Calculated properties

[r2SCAN+rVV10] MgSbO2Br (P21/m): zz component of the Mg electric-field-gradient tensor in its principal axis system = 1.96 ×10²¹ V/m², asymmetry parameter of the electric field gradient at Mg = 0.14, abs(CQ) for Mg = 9.44 MHz, Mg NQR frequency ν_NQR (highest line) = 2.82 MHz, zz component of the Sb electric-field-gradient tensor in its principal axis system = -29.0 ×10²¹ V/m², asymmetry parameter of the electric field gradient at Sb = 0.21
[r2SCAN+rVV10] orthorhombic La₄SnTe₂S (No. 74): zz component of the Sn electric-field-gradient tensor in its principal axis system = -1.43 ×10²¹ V/m², asymmetry parameter of the electric field gradient at Sn = 0.47, zz component of the S electric-field-gradient tensor in its principal axis system = -0.72 ×10²¹ V/m², asymmetry parameter of the electric field gradient at S = 0.92, abs(CQ) for S = 1.21 MHz, S NQR frequency ν_NQR (highest line) = 0.687 MHz
[DFT (r2SCAN)] trigonal NpRh₃Zn₂ (No. 164): zz component of the Zn electric-field-gradient tensor in its principal axis system = 0.18 ×10²¹ V/m², asymmetry parameter of the electric field gradient at Zn = 0.00, abs(CQ) for Zn = 0.533 MHz, Zn NQR frequency ν_NQR (highest line) = 0.160 MHz
[r2SCAN+rVV10] tetragonal LaBi₂Cu₂O₄Se₂ (No. 139): zz component of the La electric-field-gradient tensor in its principal axis system = -13.8 ×10²¹ V/m², asymmetry parameter of the electric field gradient at La = 0.00, abs(CQ) for La = 68.9 MHz, La NQR frequency ν_NQR (highest line) = 14.8 MHz, zz component of the Bi electric-field-gradient tensor in its principal axis system = -19.9 ×10²¹ V/m², asymmetry parameter of the electric field gradient at Bi = 0.00
[r2SCAN+rVV10] monoclinic Tl₂PbZrTe₄ (No. 15): zz component of the Tl electric-field-gradient tensor in its principal axis system = -3.14 ×10²¹ V/m², asymmetry parameter of the electric field gradient at Tl = 0.76, zz component of the Pb electric-field-gradient tensor in its principal axis system = -5.05 ×10²¹ V/m², asymmetry parameter of the electric field gradient at Pb = 0.24, zz component of the Zr electric-field-gradient tensor in its principal axis system = -0.84 ×10²¹ V/m², asymmetry parameter of the electric field gradient at Zr = 0.99
[DFT (r2SCAN)] cubic NaBa₂AmO₆ (No. 225): zz component of the Na electric-field-gradient tensor in its principal axis system = 0.00 ×10²¹ V/m², zz component of the Ba electric-field-gradient tensor in its principal axis system = 0.00 ×10²¹ V/m², zz component of the Am electric-field-gradient tensor in its principal axis system = 0.00 ×10²¹ V/m², zz component of the O electric-field-gradient tensor in its principal axis system = 5.03 ×10²¹ V/m², asymmetry parameter of the electric field gradient at O = 0.00, abs(CQ) for O = 3.12 MHz
[DFT (r2SCAN)] RbPaN2 (R-3m): zz component of the Rb electric-field-gradient tensor in its principal axis system = -13.4 ×10²¹ V/m², asymmetry parameter of the electric field gradient at Rb = 0.00, abs(CQ) for Rb = 43.2 MHz, Rb NQR frequency ν_NQR (highest line) = 21.6 MHz, zz component of the Pa electric-field-gradient tensor in its principal axis system = 84.7 ×10²¹ V/m², asymmetry parameter of the electric field gradient at Pa = 0.00
[r2SCAN+rVV10] monoclinic FrVP₂S₇ (No. 5): zz component of the P electric-field-gradient tensor in its principal axis system = 3.20 ×10²¹ V/m², asymmetry parameter of the electric field gradient at P = 0.31
[DFT (r2SCAN)] tetragonal LiTa₃Ir₄Sb₄ (No. 121): zz component of the Li electric-field-gradient tensor in its principal axis system = 0.018 ×10²¹ V/m², asymmetry parameter of the electric field gradient at Li = 0.00, abs(CQ) for Li = 0.018 MHz, Li NQR frequency ν_NQR (highest line) = 0.009 MHz
[r2SCAN+U] triclinic TiV₃Sb₂(PO₄)₆ (No. 1): zz component of the Ti electric-field-gradient tensor in its principal axis system = 7.14 ×10²¹ V/m², asymmetry parameter of the electric field gradient at Ti = 0.46, abs(CQ) for Ti = 42.7 MHz, Ti NQR frequency ν_NQR (highest line) = 8.95 MHz
[DFT (r2SCAN)] tetragonal IrPdZnAl (No. 99): zz component of the Pd electric-field-gradient tensor in its principal axis system = -2.19 ×10²¹ V/m², asymmetry parameter of the electric field gradient at Pd = 0.00, abs(CQ) for Pd = 35.0 MHz, Pd NQR frequency ν_NQR (highest line) = 10.5 MHz, zz component of the Zn electric-field-gradient tensor in its principal axis system = 0.54 ×10²¹ V/m², asymmetry parameter of the electric field gradient at Zn = 0.00
[DFT (r2SCAN)] orthorhombic Sc₁₁Pd₄Ga₉ (No. 65): zz component of the Pd electric-field-gradient tensor in its principal axis system = 12.1 ×10²¹ V/m², asymmetry parameter of the electric field gradient at Pd = 0.62, abs(CQ) for Pd = 193 MHz, Pd NQR frequency ν_NQR (highest line) = 54.3 MHz